DFT results

With r2SCAN, we obtain for tetragonal LaCaSi$_{4}$ (I-4m2, tetragonal) a conventional cell volume (12 atoms) of 257.4 Å³.

Calculations on hcp Dy (P6$_{3}$/mmc, hexagonal) with r2SCAN yield a conventional cell volume (2 atoms) of 64.80 Å³.

With WC, we obtain for Li2AgPb (F-43m) a conventional cell volume (16 atoms) of 295.5 Å³.

Calculations on MgCoAl4O8 (F-43m) with PBEsol yield a conventional cell volume of 530.8 Å³ and a number of atoms in the cell of 56.

With LDA, we obtain for monoclinic Hf$_{5}$WMo$_{2}$N$_{8}$ (Pm, monoclinic) a conventional cell volume of 171.6 Å³ and a number of atoms in the cell of 16.

With r2SCAN, we obtain for tetragonal Co$_{4}$Zn$_{3}$ (I4/mmm, tetragonal) a conventional cell volume of 166.3 Å³, a number of atoms in the cell of 14 and a volume per atom of 11.88 Å³.

Calculations on InP with PBE+D4 yield a conventional cell volume (8 atoms) of 204.4 Å³.

Calculations on 2H-GaP with r2SCAN yield a conventional cell volume (Z = 2) of 81.02 Å³.

Calculations on Li2Be(CN2)2 (Ccce) with HSE06 yield a conventional cell volume of 396.4 Å³ and a number of formula units Z of 4.

Calculations on tetragonal Zr$_{2}$FeCo$_{3}$Si$_{4}$ (P-4m2, tetragonal) with r2SCAN yield a conventional cell volume (Z = 1) of 133.6 Å³.

With LDA, we obtain for orthorhombic BaSrCu$_{2}$Ge$_{6}$ (Amm2, orthorhombic) a conventional cell volume of 389.7 Å³, a number of formula units Z of 2 and a volume per atom of 19.48 Å³.

With r2SCAN, we obtain for orthorhombic Ba$_{4}$Au$_{2}$BiP (Pmmm, orthorhombic) a conventional cell volume (Z = 1) of 266.2 Å³.

With r²SCAN+rVV10, we obtain for orthorhombic CuPdS$_{2}$ (Pmna, orthorhombic) a conventional cell volume of 144.7 Å³, a number of formula units Z of 2 and a volume per atom of 18.09 Å³.

With PBEsol, we obtain for tetragonal InGaAlN$_{3}$ (I4mm, tetragonal) a conventional cell volume of 130.4 Å³ and a number of atoms in the cell of 12.

Calculations on monoclinic Sc$_{2}$Cr$_{2}$TiO$_{8}$ (C2/m, monoclinic) with r2SCAN yield a conventional cell volume (26 atoms) of 281.6 Å³ and a volume per atom of 10.83 Å³.

Calculations on trigonal Cd$_{2}$HgS$_{2}$Se (P3m1, trigonal) with LDA yield a conventional cell volume (Z = 1) of 153.2 Å³.